Computed values

r²SCAN predicts that the (110) facet of orthorhombic Sc₅Ge₂Te₂ (Cmce, no. 64) (Sc termination above Ge) has a vacuum work function of 3.05 eV.